Simulation summary

SnHPO3·H2O in P1 was studied in r²SCAN+rVV10, where its unit cell volume (9 atoms) equals 102.4 Å³.